Calculated properties

Crystal	Symmetry	System	experiment	Theory	Remark	Mean electron effective mass [m_e]
monoclinic GaAl2Cu3O6	No. 12	-	-	DFT-LDA	-	0.66
GeSiC2	P-4m2	-0.5% uniaxial strain along [001]	-	DFT (PBEsol)	-	0.30
monoclinic Sn2Tl2S3	No. 15	-	-	r2SCAN meta-GGA	-	0.34
wurtzite BP	P63mc	+2.4% biaxial strain in the (11-20) plane	unstrained BP (zincblende, F-43m): electron mass = 0.67 m_e (300 K)	DFT (PBE)	doubtful	0.36